Simulation summary

Crystal & Space group & Case & Functional & Result \\
\hline
ThOSe & P4/nmm & - & r²SCAN & EFG Vzz (Th) 12.0 ×10²¹ V/m²; asymmetry parameter η of the Th EFG tensor 0.00; magnitude of the Th quadrupole coupling constant 901 MHz; Th NQR frequency ν_NQR (highest line) 270 MHz; EFG Vzz (O) 0.27 ×10²¹ V/m²; asymmetry parameter η of the O EFG tensor 0.00 \\
FePaSi2O8 & I-4m2 & - & r2SCAN+U & magnetization M 0.00 μ_B/atom \\
Cu2In2TeS3 & C2 & (30-1) surface & r2SCAN+rVV10 & γ_surf 0.60 J/m2 \\
Ba2In3Bi4 & Cmce & - & r2SCAN+rVV10 & g(EF) 0.43 per eV per atom \\